Calculated properties

| Compound | Space group | Functional | Result |
|---|---|---|---|
| Rb₄NpPu₃S₈ | R-3m | r²SCAN+rVV10 | volume magnetization μ0M 0.49 T |
| MnV₅O₁₂ | C2 | r2SCAN | volume magnetization μ0M 0.39 T |
| GaCrV2O6 | R3 | r²SCAN+U | volume magnetization μ0M 0.12 T |
| La3RhZn | Fmmm | r2SCAN | volume magnetization μ0M 0.019 T; spin polarization P at the Fermi energy 7 % |
| Cs3Fe2Cl8 | C2/m | r²SCAN+U+rVV10 | volume magnetization μ0M 0.25 T; spin polarization P at the Fermi energy -100 % |
| PbEuI₄ | P2/m | r²SCAN+rVV10 | volume magnetization μ0M 0.32 T |
| NaEuPd₂Sn₄ | Amm2 | r2SCAN | volume magnetization μ0M 0.44 T; spin polarization P at the Fermi energy 20 % |
| Cd2PtPuO6 | C2/m | r²SCAN+U | volume magnetization μ0M 0.16 T; spin polarization P at the Fermi energy 100 % |
| Sc₅Ag | P4/mmm | r2SCAN | volume magnetization μ0M 0.096 T; spin polarization P at the Fermi energy -8 % |
| Ba₅Co₄MnO₁₄ | P2₁ | r²SCAN+U | volume magnetization μ0M 0.25 T |
| La2Zn3Si | Fmmm | r2SCAN | volume magnetization μ0M 0.067 T; spin polarization P at the Fermi energy 32 % |
| CoNiZn₂ | Cmmm | r2SCAN | volume magnetization μ0M 0.30 T; spin polarization P at the Fermi energy -8 % |
| Rb₂LiGdF₆ | Fm-3m | r2SCAN | volume magnetization μ0M 0.51 T |
| Sr2Mn2CuAs2O2 | I-4m2 | r2SCAN | volume magnetization μ0M 0.010 T; spin polarization P at the Fermi energy -44 % |
| CaYNiS₃ | Cmcm | r2SCAN | volume magnetization μ0M 0.095 T; spin polarization P at the Fermi energy -100 % |
| Ba2FeInO6 | Fm-3m | r²SCAN+U | volume magnetization μ0M 0.29 T; spin polarization P at the Fermi energy -58 % |
| Y2MnRu3 | R-3m | r2SCAN | volume magnetization μ0M 0.26 T; spin polarization P at the Fermi energy -25 % |
| CoPaF6 | R-3 | r²SCAN+U | volume magnetization μ0M 0.36 T |
| Ni₇Ge | P-6m2 | r2SCAN | volume magnetization μ0M 0.51 T; spin polarization P at the Fermi energy -72 % |
| CaPuBr4 | C2/m | r²SCAN+rVV10 | volume magnetization μ0M 0.35 T; spin polarization P at the Fermi energy 100 % |
| Tl₂Ca₂PuO₆ | C2/m | r2SCAN | volume magnetization μ0M 0.12 T |
| CsCo₂PuCl₈ | R32 | r²SCAN+U+rVV10 | volume magnetization μ0M 0.035 T |
| C₈H₁₁ClCoN₃O₅P | C2/m | r²SCAN+rVV10 | volume magnetization μ0M 0.11 T |
| GaTi4Se8 | R-3m | r2SCAN | volume magnetization μ0M 0.016 T; spin polarization P at the Fermi energy 20 % |
| Lu₂Ni₃B₆ | Cmmm | r2SCAN | volume magnetization μ0M 0.046 T; spin polarization P at the Fermi energy 10 % |
| La₂AcPuO₈ | P2/m | r²SCAN+U | volume magnetization μ0M 0.064 T |
| Co2Ir | Cmcm | r2SCAN | volume magnetization μ0M 1.46 T; spin polarization P at the Fermi energy -37 % |
| Sr₂InN₂ | Cmce | r2SCAN | volume magnetization μ0M 0.037 T; spin polarization P at the Fermi energy -33 % |
| PuFe₂AsN | Cmcm | r2SCAN | volume magnetization μ0M 0.18 T; spin polarization P at the Fermi energy -51 % |
| K4NaCe3O8 | R-3m | r²SCAN+U | volume magnetization μ0M 0.043 T; spin polarization P at the Fermi energy 100 % |
| BaSr₂F₈ | Immm | r2SCAN | volume magnetization μ0M 0.14 T; spin polarization P at the Fermi energy -100 % |
| Ba₅SrPd₄ | C2/m | r2SCAN | volume magnetization μ0M 0.018 T; spin polarization P at the Fermi energy -16 % |